{"formula": "lanthanum zinc germanide (La4Zn5Ge6)", "sg": "Cmc2_1", "xc": "r2SCAN", "mean Bader charge (La) [e]": 1.48, "mean Bader charge (Zn) [e]": 0.12, "mean Bader charge (Ge) [e]": -1.09}
{"formula": "mercury zinc plutonium oxide (HgZn2PuO6)", "sg": "P1", "xc": "r2SCAN", "volume [Å³/atom]": 13.9}
{"formula": "α-MnAs", "sg": "P6_3/mmc", "measured": "saturation moment per atom = 1.7 μB (NiAs type, 0 K)", "xc": "r2SCAN+D3", "net magnetic moment [μB/atom]": 1.80}
{"formula": "MgGeN2(100) with a VNi3(112) overlayer", "xc": "r2SCAN+rVV10", "remark": "this method failed a lab check: work of separation", "work of separation [J/m²]": 3.13}
{"formula": "intermetallic Y2Cu4InGa3", "sg": "P-4m2", "xc": "r2SCAN", "nearest neighbours (Cu–Ga) [Å]": 2.35, "nearest neighbours (Cu–In) [Å]": 2.56, "nearest neighbours (Y–Ga) [Å]": 3.15}
{"formula": "intermetallic CaCu6Ga12", "sg": "R-3m", "xc": "r2SCAN", "resistivity times mean free path along worst axis [×10⁻¹⁶ Ω m²]": 22.8}
{"formula": "CoGeTe", "sg": "P2_1/c", "xc": "r2SCAN's bands fitted to HSE06's (with spin-orbit coupling)", "band gap of the bands used, in HSE06 with spin-orbit coupling, negative for an overlap [eV]": 0.64}
{"formula": "Sn4SiS6", "sg": "Cc", "xc": "r2SCAN+rVV10", "field gradient Vzz (Si) [×10²¹ V/m²]": -1.76, "field gradient's asymmetry (Si)": 0.19}